Simulation summary

La2Ni3Ga5 (Ibam) | DFT (r2SCAN) (remark: the magnetic order is undecided) | total spin moment 0.27 μB per formula unit
La4Cu3Sb8 (I-42m, tetragonal) | r2SCAN+rVV10 | net magnetic moment 0.00 μB per formula unit
B24SbAs23 (P31m) | r2SCAN+rVV10 | total magnetic moment per formula unit 0.00 μB
LiHfAl2 (Fm-3m, cubic) | DFT (PBEsol) | net magnetic moment 0.00 μB/formula unit
Rh3NiGa2 (Cmmm, orthorhombic) | optPBE-vdW (remark: another spin order may be lower) | total magnetic moment 1.07 μB/formula unit
Cr2GaC (P6_3/mmc, hexagonal) | DFT (r2SCAN) | magnetic moment 0.05 μB/formula unit
ZrMn3CoCu (R3m, rhombohedral) | AM05 (remark: another spin order may be lower) | net moment 1.27 μB/formula unit
PbLaCuSe3 (Pnma) | hybrid DFT (HSE06) | total magnetic moment 0.00 μB/formula unit
Mn2GeBr6 (P-31c) | r2SCAN+rVV10 (remark: another spin order may be lower) | net magnetic moment 10.00 μB per formula unit
MgTa44B90 (C2/m, monoclinic) | DFT (r2SCAN) | magnetic moment per formula unit 0.00 μB
ErOF (P4/nmm, tetragonal) | DFT (r2SCAN) (remark: other calculations of this phase find no net moment) | net moment m per formula unit 3.0 Bohr magnetons
LaCo2Ga (R-3m, rhombohedral) | DFT (PBEsol) (remark: other calculations of this phase find no net moment) | magnetic moment 0.77 μB/formula unit